{"compound": "NiSb2 (010)/SrMoO4 (001) interface", "method": "r2SCAN+rVV10", "remark": "this method failed a lab check: work of separation", "interfacial work of separation [J/m^2]": 0.29}
{"compound": "R-3m RbPrSe2(0001) on P63mc PbI2(0001) [4H polytype]", "method": "r2SCAN+rVV10", "interfacial work of separation [J/m^2]": 0.171, "shortest interatomic distance across the interface [Å]": 3.79, "interfacial dipole shift [eV]": -1.14}
{"compound": "KH (100)/BiOI (001) interface", "method": "r2SCAN+rVV10", "interfacial work of separation [J/m^2]": 0.187, "shortest interatomic distance across the interface [Å]": 3.86, "interfacial dipole shift [eV]": -0.517}
{"compound": "As2Te3 (201)/Ba2ZnN2 (110) interface", "method": "r2SCAN+rVV10", "interfacial work of separation [J/m^2]": 0.43, "shortest interatomic distance across the interface [Å]": 2.98, "interfacial dipole shift [eV]": 1.33}
{"compound": "Ag2ZnSnS4 (001)/BaO2 (001) interface", "method": "r2SCAN+rVV10", "interfacial work of separation [J/m^2]": 0.56, "shortest interatomic distance across the interface [Å]": 2.72, "interfacial dipole shift [eV]": 0.75}
{"compound": "TaO2 (100)/BAs (110) interface", "method": "r2SCAN+rVV10", "remark": "this method failed a lab check: work of separation", "interfacial work of separation [J/m^2]": 1.35}
{"compound": "PtS2 bilayer", "method": "r2SCAN+rVV10", "remark": "this method failed a lab check: work of separation", "work of adhesion [J/m^2]": 0.328}
{"compound": "RbTbSe2 (0001)/CuInSe2 (110) interface", "method": "r2SCAN+rVV10", "interfacial work of separation [J/m^2]": 0.323, "shortest interatomic distance across the interface [Å]": 3.34, "interfacial dipole shift [eV]": -3.00}
{"compound": "AlN (11-20)/ZnSnF6 (01-12) interface", "method": "r2SCAN+rVV10", "interfacial work of separation [J/m^2]": 2.22, "shortest interatomic distance across the interface [Å]": 1.74, "interfacial dipole shift [eV]": -2.88}
{"compound": "TlF3 (101)/SrO (100) interface", "method": "r2SCAN+rVV10", "interfacial work of separation [J/m^2]": 1.36, "shortest interatomic distance across the interface [Å]": 2.15, "interfacial dipole shift [eV]": 2.98}
{"compound": "F-43m ZnTe(111)B on R-3m Bi2GeTe4(0001)", "method": "r2SCAN+rVV10", "interfacial work of separation [J/m^2]": 0.34, "shortest interatomic distance across the interface [Å]": 2.71}
{"compound": "B-terminated CuAl2-structured Mo2B (001)/Cd (0001) interface", "method": "r2SCAN+rVV10", "interfacial work of separation [J/m^2]": 1.96, "contact angle θ [degrees]": 0, "interlayer distance at the interface [Å]": 1.79}